Simulation summary

| Compound | Space group | Method | Remark | Result |
|---|---|---|---|---|
| scotlandite (PbSO$_3$) | - | DFT-r2SCAN | - | cell volume (10 atoms) 147.0 Å³ |
| Ag3 Hf2 Lu2 Ta1 | P4/mmm | DFT-r2SCAN | - | conventional cell volume (Z = 1) 166.7 Å³; volume per atom 20.84 Å³ |
| Sr2NiMoO6 | I4/m | r2SCAN+U | - | unit cell volume 244.0 Å³; number of formula units Z 2 |
| Al1 Cs1 O2 | Fd$\bar{3}$m | DFT-r2SCAN | - | unit cell volume 536.6 Å³; number of formula units Z 8; volume per atom 16.77 Å³ |
| antifluorite Mg2Ge | Fm-3m | DFT-PBEsol | - | unit-cell volume 257.6 Å³; number of atoms in the cell 12 |
| Mg3 O2 S1 | C2/m | r2SCAN+rVV10 | - | unit cell volume (Z = 24) 1914 Å³; volume per atom 13.29 Å³ |
| Cs2 Pd1 Se2 | Immm | mBEEF | - | volume of the unit cell 338.1 Å³; number of atoms in the cell 10 |
| B1 Hf1 | Cmcm | MACE-MPA-0 (machine-learned potential) | - | unit cell volume 101.8 Å³; number of formula units Z 4 |
| Cu1 Pt1 Sc3 | P2/m | PET-OMat-S (machine-learned potential) | - | unit cell volume (Z = 2) 203.3 Å³ |
| Rh2 V1 Zn1 | I4/mmm | DFT-r2SCAN | - | volume of the conventional unit cell (Z = 2) 106.9 Å³ |
| Na9CaZr24N36 | Pm | DFT-r2SCAN | - | cell volume V 935.2 Å³; number of formula units Z 1 |
| Cu2 Ru3 | R$\bar{3}$m | SevenNet-l3i5 (machine-learned potential) | - | unit cell volume (hexagonal axes, 15 atoms) 203.7 Å³; volume per atom 13.58 Å³ |
| Cd1 Cs2 Hg1 Sb2 | P$\bar{6}$m2 | SCAN | - | unit cell volume 240.4 Å³; number of formula units Z 1 |
| NiSi | Pmmn | MACE-MPA-0 (machine-learned potential) | doubtful: it relaxed to a cell whose proportions differ from the given one's by over 8% | cell volume (Z = 2) 46.13 Å³; volume per atom 11.53 Å³ |
| Co1 Fe2 Ni1 | Pmma | DFT-PBEsol | - | unit cell volume 86.00 Å³; number of formula units Z 2 |
| pyrochlore Y$_2$Ti$_2$O$_7$ | - | PBE0 | - | volume of the unit cell 1020 Å³; number of atoms in the cell 88 |
| Ca2La4Pb2ON | I4/mmm | DFT-HSE06 | - | unit cell volume 511.6 Å³; number of formula units Z 2; volume per atom 25.58 Å³ |
| Al2 Ga1 N4 Sc1 | P3m1 | DFT-PBE | - | conventional cell volume (8 atoms) 95.12 Å³ |
| Pt1 Sb1 Te4 | P2/m | r2SCAN+rVV10 | - | cell volume (6 atoms) 170.1 Å³; volume per atom 28.35 Å³ |
| TiMo3C2P2 | P3m1 | HSE03+SOC | - | unit cell volume (Z = 1) 98.67 Å³; volume per atom 12.33 Å³ |
| Hf2 O9 Pb1 Sr3 | P$\bar{3}$m1 | SevenNet-l3i5 (machine-learned potential) | - | unit cell volume (Z = 1) 219.3 Å³ |
| cubic CdSe | F$\bar{4}$3m | vdW-DF-cx | - | cell volume 228.6 Å³; number of formula units Z 4 |
| Si1 Th1 | Pnma | vdW-DF-cx | - | volume of the unit cell (Z = 4) 190.2 Å³; volume per atom 23.78 Å³ |
| Ag2 F5 Pd1 | C2/c | DFT-PBEsol | - | unit cell volume 452.3 Å³; number of formula units Z 4 |